LaAgOTe [P4/nmm]
functional: AMSET without the carriers' screening of phonons (r2SCAN's bands fitted to HSE06's, with spin-orbit coupling)
mobility of holes at 900 K by AMSET: 7 cm²/(V s)
peak power factor with holes at 900 K by AMSET: 5.4 μW/(cm K²)
Seebeck coefficient with 10¹⁹ holes per cm³ at 900 K by AMSET: 391 μV/K
peak figure of merit with holes at 900 K for an assumed lattice: 0.32
mobility of holes at 900 K by AMSET along the second-best axis: 9 cm²/(V s)
rate at which polar phonons scatter holes in the pure crystal at 900 K: 380.6 per ps

Zn<sub>3</sub>Se<sub>2</sub>S [Cc, monoclinic]
functional: AMSET without the carriers' screening of phonons (r2SCAN's bands fitted to HSE06's, with spin-orbit coupling)
mobility of holes at 900 K by AMSET: 8 cm²/(V s)
peak power factor with holes at 900 K by AMSET: 14.2 μW/(cm K²)
Seebeck coefficient with 10¹⁹ holes per cm³ at 900 K by AMSET: 484 μV/K
peak figure of merit with holes at 900 K for an assumed lattice: 0.75
mobility of holes at 900 K by AMSET along the second-best axis: 7 cm²/(V s)
rate at which polar phonons scatter holes in the pure crystal at 900 K: 245.1 per ps